Computed values

According to r²SCAN, tetragonal BaIn8 (space group I4/mmm, No. 139) has a ρλ product along the least favorable axis of 20.5 ×10⁻¹⁶ Ω m².

At the r²SCAN level, Y3TeO7 (space group Cmcm) shows a ρλ product along the least favorable axis of 364 ×10⁻¹⁶ Ω m².

At the r²SCAN level, tetragonal V4N3 (space group I4/mmm, No. 139) shows a ρλ product along the least favorable axis of 17.9 ×10⁻¹⁶ Ω m².

According to r²SCAN, tetragonal Sc2Pt2In (space group P4/mbm, No. 127) has a ρλ product along the least favorable axis of 21.4 ×10⁻¹⁶ Ω m².

According to r²SCAN, monoclinic FeCuSb6 (space group C2/m, No. 12) has a ρλ product along the least favorable axis of 46.7 ×10⁻¹⁶ Ω m² and a transport spin polarisation of 32 %.

At the r²SCAN level, orthorhombic NbNiRuRh (space group Pmmm, No. 47) shows a ρλ product along the least favorable axis of 12.2 ×10⁻¹⁶ Ω m² and a transport spin polarisation of -5 %.

According to r²SCAN, tetragonal Fe5Co4 (space group I4/mmm, No. 139) has a ρλ product along the least favorable axis of 9.88 ×10⁻¹⁶ Ω m² and a transport spin polarisation of 73 %.

According to r²SCAN, orthorhombic SrLaCu3 (space group Cmcm, No. 63) has a ρλ product along the least favorable axis of 22.1 ×10⁻¹⁶ Ω m².

At the r²SCAN level, Ti4FeIr (space group P4/mmm) shows a ρλ product along the least favorable axis of 23.0 ×10⁻¹⁶ Ω m² and a transport spin polarisation of -11 %.

According to r²SCAN, YAu3 (space group Pmmn) has a ρλ product along the least favorable axis of 21.1 ×10⁻¹⁶ Ω m².

According to r²SCAN, monoclinic Ti8GeBi2 (space group C2/m, No. 12) has a ρλ product along the least favorable axis of 53.6 ×10⁻¹⁶ Ω m² and a transport spin polarisation of -11 %.

According to r²SCAN, tetragonal Y4PdAg3 (space group P4/mmm, No. 123) has a ρλ product along the least favorable axis of 13.5 ×10⁻¹⁶ Ω m².